First-principles data

With HSE, we obtain for La3LuO4Br4 (P4mm) a magnetic moment of 0.00 μB per formula unit. With r²SCAN, we obtain for EuTcH8 (C2/m) a magnetic moment of 7.0 μB per formula unit.